Simulation summary

| Crystal | Symmetry | Method | Remark | Result |
|---|---|---|---|---|
| WVSr2O6 | Fm-3m | r2SCAN | not the ground state; doubtful | unit-cell volume 493.3 Å³; number of formula units Z 4 |
| hexagonal chromium disilicide | - | r²SCANh | - | unit-cell volume 102.9 Å³; number of atoms in the cell 9 |
| BaSr3HF7 | Amm2 | SevenNet-0 (machine-learned potential) | - | unit-cell volume (Z = 2) 424.5 Å³ |
| ordered Sn0.25Ge0.75S0.5Se1.5 | Pm | rVV10 | - | unit-cell volume (12 atoms) 283.6 Å³ |
| AuPF6 | Fm-3m | vdW-DF3-opt1 | - | unit-cell volume (32 atoms) 556.7 Å³ |
| ordered Ba0.6Sr0.4TiO3 | C2/m | PBEsol | - | unit-cell volume (50 atoms) 611.0 Å³ |
| Li4GeS4 | Pnma | optB86b-vdW | - | unit-cell volume 666.0 Å³; number of formula units Z 4; volume per atom 18.50 Å³ |
| WMoS6 | P4mm | PBEsol | - | unit-cell volume 231.2 Å³; number of formula units Z 1 |